Simulation summary

* F₇La₂Tl (Immm, no. 71): r²SCAN magnetic moment per atom 0.00 μB per atom
* Br₂Na₃Ni₅O₁₀ (P1, no. 1): r²SCAN+U (remark: the magnetic order is undecided) magnetic moment per atom 0.00 μB per atom
* red bronze KMo3O9 (C2/m): r²SCAN+rVV10 magnetic moment per atom 0.00 μB per atom
* Cr₂Li₄O₇Re (P1, no. 1): r²SCAN+rVV10 magnetic moment per atom 0.21 μB per atom
* BBeFe (P6̄2m, no. 189): r²SCAN magnetic moment per atom 0.00 μB per atom
* Bi₂NaSn₂ (R3̄m, no. 166): r²SCAN+rVV10 magnetic moment per atom 0.00 μB per atom
* CNTa₃ (P3m1, no. 156): r²SCAN magnetic moment per atom 0.00 μB per atom
* Cs2Tl3I6Br (P4mm): r²SCAN+rVV10 magnetic moment per atom 0.00 μB per atom